Computed values

alpha-quartz SiO2 (P3221), Al on Si's site next to interstitial Na by PBE0 (remark: the host may rearrange around Al_Si–Na_i(-2); some electrons of Al_Si–Na_i(-2) may be the host's own; the host may rearrange around Na_i(-1)) => pair binding energy (> 0 is attractive) for Al_Si⁻¹ + Na_i⁻¹ ⇌ (Al_Si-Na_i)⁻² -0.27 eV
CaPdAu5 (I-4m2) by r²SCAN => Vzz at the Ca nucleus 0.85 ×10²¹ V/m², EFG asymmetry (Ca) 0.00, Ca quadrupolar coupling magnitude 0.841 MHz, highest nuclear quadrupole resonance frequency of calcium 0.180 MHz, Vzz at the Pd nucleus -4.21 ×10²¹ V/m², EFG asymmetry (Pd) 0.00
CrMnAs2 (Pmma) by r²SCAN => mean atomic volume 17.3 A^3/atom
Ca3Zn2Ga3 (Cmcm) by r²SCAN => rigidity modulus 32.6 GPa, Young's modulus 80.5 GPa, Poisson coefficient 0.24, ρ_calc 4.33 g/cc, bulk modulus B 50.6 GPa, universal anisotropic index 0.14
La2Ti3O9 (P21) by r²SCAN => electron density-of-states effective mass 7.1 m₀, effective DOS Nc (T = 300 K) 4.8e+20 per cm³, energy separation to the next conduction band 0.28 eV, hole eff. mass 9.2 m₀, m*_DOS,h 9.4 m₀, valence band effective density of states Nv at 300 K 7.3e+20 per cm³
CrRh2In (I4/mmm) by LDA => formation energy per atom -0.12 eV/atom
La2Si (Pnma) by r²SCAN => 5d orbital population per La atom (occupied states) 2.1, centre of gravity of the occupied La 5d states with respect to the Fermi energy -1.58 eV, 4f orbital population per La atom (occupied states) 0.1, centre of gravity of the occupied La 4f states with respect to the Fermi energy -1.16 eV, 3p orbital population per Si atom (occupied states) 3.0, centre of gravity of the occupied Si 3p states with respect to the Fermi energy -1.78 eV
Co2Ni2Rh (C2/m) by r²SCAN => Vzz at the Co nucleus -1.86 ×10²¹ V/m², EFG asymmetry (Co) 0.40, Co quadrupolar coupling magnitude 18.9 MHz, highest nuclear quadrupole resonance frequency of cobalt 3.97 MHz, Vzz at the Ni nucleus 0.82 ×10²¹ V/m², EFG asymmetry (Ni) 0.33